| formula | space group | theory | result | experiment |
|---|---|---|---|---|
| K2Cu(CO3)2 | Fdd2 | r2SCAN+U | Curie temperature 6.5 K; mean-field ordering temperature 10 K; Curie–Weiss temperature 10 K; bandwidth of the spin-wave dispersion 11 meV; spin-wave stiffness constant D 18 meV Å²; magnetic exchange stiffness (Aex) 0.05 pJ/m | - |
| Y6IrCl10 | P-1 | r²SCAN | Curie temperature 7.0 K; mean-field ordering temperature 44 K; Curie–Weiss temperature 44 K; bandwidth of the spin-wave dispersion 186 meV | - |
| niobium vanadium oxide (NbVO4) | C2221 | r2SCAN+U | Curie temperature 127 K; mean-field ordering temperature 208 K; Curie–Weiss temperature 208 K; bandwidth of the spin-wave dispersion 102 meV; spin-wave stiffness constant D 107 meV Å²; magnetic exchange stiffness (Aex) 1.2 pJ/m | - |
| SrLaMnFeO6 | Cm | r2SCAN+U | Curie temperature 159 K; mean-field ordering temperature 313 K; Curie–Weiss temperature 244 K; bandwidth of the spin-wave dispersion 114 meV | - |
| strontium silver chromium fluoride (SrAg2CrF8) | P2/m | r²SCAN | Curie temperature 77 K | - |
| strontium chromium oxide (Sr3Cr2O8) | C2 | r2SCAN+U | Curie temperature 21 K; mean-field ordering temperature 38 K; Curie–Weiss temperature 38 K; bandwidth of the spin-wave dispersion 35 meV; spin-wave stiffness constant D 47 meV Å²; magnetic exchange stiffness (Aex) 0.21 pJ/m | - |
| chromium iodide (CrI3) | R-3 | r2SCAN+U+rVV10 | Curie temperature 101 K; mean-field ordering temperature 149 K; Curie–Weiss temperature 149 K; bandwidth of the spin-wave dispersion 42 meV; spin-wave stiffness constant D 103 meV Å²; magnetic exchange stiffness (Aex) 0.90 pJ/m | CrI3 (phase not stated): Curie temperature = 45 K (two-dimensional, atomically thin layer), Curie-Weiss temperature = 70 K (powder) |
| rubidium thallium vanadium iodide (RbTl2VI6) | R3 | r2SCAN+U+rVV10 | Curie temperature 7.4 K; mean-field ordering temperature 9.4 K; Curie–Weiss temperature 9.4 K; bandwidth of the spin-wave dispersion 3.3 meV | - |
| scandium nickel germanide (Sc2NiGe2) | C2/m | r²SCAN | Curie temperature 131 K; mean-field ordering temperature 200 K; Curie–Weiss temperature 200 K; bandwidth of the spin-wave dispersion 254 meV | - |
| rubidium titanium bromide (Rb3TiBr6) | P21/c | r2SCAN+U+rVV10 | Curie temperature 0.65 K; mean-field ordering temperature 0.84 K; Curie–Weiss temperature 0.84 K; bandwidth of the spin-wave dispersion 0.78 meV; spin-wave stiffness constant D 4.3 meV Å²; magnetic exchange stiffness (Aex) 0.00 pJ/m | - |
| manganese indium chromium selenide (Mn2InCr3Se8) | R-3m | r²SCAN | Curie temperature 91 K; mean-field ordering temperature 196 K; Curie–Weiss temperature 121 K; bandwidth of the spin-wave dispersion 66 meV | - |
| WP2O7 | P21 | r2SCAN+U | Curie temperature 6.5 K; mean-field ordering temperature 10 K; Curie–Weiss temperature 10 K; bandwidth of the spin-wave dispersion 5.0 meV; spin-wave stiffness constant D 9.4 meV Å²; magnetic exchange stiffness (Aex) 0.05 pJ/m | - |